Calculated properties

Task: estimate the G₀W₀@PBEsol result for B2 VRu [Pm-3m, #221] (start: PBEsol).
Answer: electron lifetime at 2 eV (G0W0 on PBEsol) 1.8 fs, PBEsol+G₀W₀ inelastic mean free path (IMFP) of 2 eV electrons 0.8 nm, G0W0/PBEsol hot-hole lifetime at 2 eV 9.3 fs, hole λ_inel (2 eV, G₀W₀ on PBEsol) 4.7 nm and PBEsol+G₀W₀ inelastic mean free path (IMFP) of 5 eV electrons 1.2 nm